Computed values

We ran PBEsol+DMFT at 600 K with a fixed double counting on NiIr$_2$Se$_4$ in C2/m, monoclinic and found that its magnetic ions' share of the states at the poorer edge of the gap by DMFT, taken as 0 if there is no gap or a wide band sets it is 0.00 %. When C11H11NO5Zn in P21 is calculated with r²SCAN+SOC, the valence spin splitting is 0.00 meV and the conduction spin splitting is 0.00 meV.